Simulation summary

| Crystal | Space group | Theory | DOS near EF (about ±0.2 eV) [states/eV per atom] |
|---|---|---|---|
| intermetallic CuZn5 | R32, No. 155 | DFT-PBEsol | 0.162 |
| intermetallic TiAu4 | C2/m, No. 12 | rMS-RPBEl | 0.422 |